Simulation summary

Task: estimate the r2SCAN result for HfK₂F₄Br₂ [C2/m, #12].
Answer: average distance from Br to the nearest atom 2.667 Å